[r2SCAN] cubic Ba2NdNbO6 (barium neodymium niobate) (space group No. 225): bulk modulus B0 = 141 GPa
[r2SCAN] hexagonal MgRh6Si4 (space group No. 187): stiffness matrix element C11 = 318 GPa, stiffness matrix element C12 = 151 GPa, stiffness matrix element C13 = 177 GPa, stiffness matrix element C33 = 282 GPa, stiffness matrix element C44 = 105 GPa
[r2SCAN] monoclinic CuRuO3 (space group No. 14): heat of formation = -0.85 eV/atom
[PET-MAD-S 1.6 (machine-learned potential)] monoclinic CdPb2SnTe3S (space group No. 6): lowest zone-center optical phonon frequency (negative if imaginary) = 32.94 cm⁻¹
[r2SCAN] hexagonal BaMg6Sn4 (space group No. 187): absorption cross section per unit volume of a small sphere in water from 400 to 700 nm = 8.7 μm²/μm³, absorption cross section per unit volume of a small sphere in water from 700 to 1350 nm = 4.9 μm²/μm³
[r2SCAN+U] rhombohedral Co5AlO8 (space group No. 166): mh (∥ ab) = 7.3 m0, hole effective mass along the c axis = 7.6 m0
[r2SCAN] orthorhombic MgGa4 (space group No. 74): cell volume per atom = 18.0 Å^3/atom
[r2SCAN with spin–orbit coupling] orthorhombic Cs2Te3 (space group No. 36), conduction electrons (remark: The undoped crystal's own electrons and holes change the coefficient by 10 μV/K or more up to 10¹⁹ per cm³ at 900 K, and the second set's often at heavier doping and lower temperature too. Those values hang on the gap, and on giving electrons and holes the same relaxation time. r2SCAN usually makes a gap too narrow. HSE06 gives these bands a gap of 1.08 eV): S (900 K, doping 1e+18 cm⁻³) = -374 μV K⁻¹, S (900 K, doping 1e+19 cm⁻³) = -379 μV K⁻¹, S (900 K, doping 1e+20 cm⁻³) = -210 μV K⁻¹, S (900 K, doping 1e+21 cm⁻³) = -70 μV K⁻¹
[r2SCAN] cubic MnPtCuGa (space group No. 216): imaginary part of the interband dielectric function at 3 eV = 10, imaginary part of the interband dielectric function at 5 eV = 7.2
[HSE06] monoclinic zirconia, gallium incorporated on the zirconium sublattice next to titanium incorporated on the zirconium sublattice (remark: the host may rearrange around Ga_Zr–Ti_Zr(+1); the host may rearrange around Ga_Zr–Ti_Zr(+2); a level of Ga_Zr–Ti_Zr may be missing): (2+/+) thermodynamic transition level below the conduction band edge = 4.91 eV
[r2SCAN+U] CuFe2(AsO4)2(OH)2 (space group P-1), at 300 K: cubic anharmonicity of the forces at classical thermal amplitudes as a percentage of the harmonic term = 17
[r2SCAN+U] Ca2Cr2O7 (space group P-1): √⟨u²⟩ per Cartesian component for Ca at 0 K = 0.052 Å, √⟨u²⟩ per Cartesian component for Cr at 0 K = 0.039 Å, √⟨u²⟩ per Cartesian component for O at 0 K = 0.062 Å
[r2SCAN+rVV10] trigonal MoTc (space group No. 164), (20-21) slab: electron work function = 4.24 eV
[HSE06] tetragonal BiU3O4 (space group No. 123): calculated band gap Eg = 0.00 eV
[r2SCAN+rVV10] glassy Si57N43 (2.342 g/cc) (remark: a learned potential made the glass): modulus of elasticity = 150.564 GPa, mean bond distance = 1.930 Å, energy of formation from the elements = -0.634 eV/atom, hydrostatic stress (compression positive) = -7.098 GPa
[r2SCAN+rVV10] tetragonal Cs2Sr2AsP (space group No. 99): electron eff. mass (ab plane) = 0.26 m0, effective mass of electrons along the crystallographic c axis = 0.37 m0
[r2SCAN+rVV10] monoclinic Fr2CsK3Br6 (space group No. 12): me* = 0.36 m0
[r2SCAN] orthorhombic Cu2GeS3 (copper germanium sulfide) (space group No. 36): √⟨u²⟩ per Cartesian component for Cu at 298 K = 0.117 Å, √⟨u²⟩ per Cartesian component for Ge at 298 K = 0.085 Å, √⟨u²⟩ per Cartesian component for S at 298 K = 0.091 Å
[r2SCAN+U+rVV10] RbMnBr2Cl (space group R-3m): energy above the ground-state hull = 7 meV/atom, density ρ = 3.86 g/cc
[r2SCAN+rVV10] C2/m Ta2Te3(20-1) on Fm-3m YN(100) (remark: this method failed a lab check: work of separation): W_sep = 0.55 J/m2
[r2SCAN] hexagonal YbPtSn (space group No. 189): average partial charge on ytterbium by Bader partitioning = 1.45 e, average partial charge on platinum by Bader partitioning = -1.59 e, average partial charge on tin by Bader partitioning = 0.13 e
[r2SCAN] triclinic MnAl2Se3S (space group No. 1): manganese phonon band centre = 160 cm⁻¹, aluminum phonon band centre = 316 cm⁻¹, selenium phonon band centre = 146 cm⁻¹, sulfur phonon band centre = 249 cm⁻¹
[r2SCAN] LaTi2TaO8 (space group I-4m2) (remark: without LO-TO splitting): highest Γ-point phonon frequency = 875 cm⁻¹
[r2SCAN+rVV10] monoclinic BaMnSe2 (space group No. 14): number of 5p electrons per barium atom in filled states = 6.0, occupied Ba 5p band center relative to the valence band maximum = -12.61 eV, number of 3d electrons per manganese atom in filled states = 5.4, occupied Mn 3d band center relative to the valence band maximum = -2.59 eV, number of 4p electrons per selenium atom in filled states = 5.3, occupied Se 4p band center relative to the valence band maximum = -2.06 eV